First-principles data

crystal & space group & theory & result \\
\hline
KAgCaSeS & No. 2 & r2SCAN+D3(BJ) & mean electronic dielectric constant ε$_∞$ 3.989; long-wavelength index of refraction (isotropic average) 1.997 \\
Cu3Zn & P-6m2 & DFT (r2SCAN) & elastic shear modulus 42 GPa; modulus of elasticity in tension 115 GPa \\